Computed values

## ZrTi2Rh3 (space group P4/mmm)
DFT-r2SCAN results
total magnetic moment per formula unit: 0.17 μB

## trigonal TlSbO$_3$ (space group #163)
vdW-DF3-opt2 results
total magnetic moment per formula unit: 0.00 μB

## tetragonal Ag$_2$CuSbSe$_4$ (space group #82)
r2SCAN+rVV10 results
total magnetic moment per formula unit: 0.00 μB

## Cs2UBr6 (space group Fm-3m)
AM05+U+SOC results
total magnetic moment per formula unit: 1.44 μB

## monoclinic Na$_2$Pd$_3$O$_7$ (space group #12)
DFT-r2SCAN results
total magnetic moment per formula unit: 0.00 μB

## Cr2MnAs3 (space group P-3m1)
DFT-PBE results
remark: another spin order may be lower
total magnetic moment per formula unit: 7.10 μB

## orthorhombic MgB$_2$O$_4$ (magnesium metaborate) (space group #60)
DFT-HSE06 results
total magnetic moment per formula unit: 0.00 μB

## triclinic K$_3$Mg$_4$Ga$_4$(NO)F$_{24}$·H$_2$O (space group #1)
DFT-r2SCAN results
total magnetic moment per formula unit: 0.00 μB

## ZrAu4 (space group I4/m)
DFT-r2SCAN results
total magnetic moment per formula unit: 0.00 μB

## cubic Ca$_4$Au$_3$Sb (space group #229)
r2SCAN+rVV10 results
total magnetic moment per formula unit: 0.00 μB

## Pt2CuAg (space group R-3m)
DFT-PBEsol results
total magnetic moment per formula unit: 0.00 μB

## cubic NiGe$_3$P$_4$ (space group #215)
DFT-r2SCAN results
total magnetic moment per formula unit: 0.00 μB